Simulation summary

r2SCAN gives CoAl₂Si₂ (C2/m, monoclinic) an average interband ε₂ between 800 and 2500 nm of 26.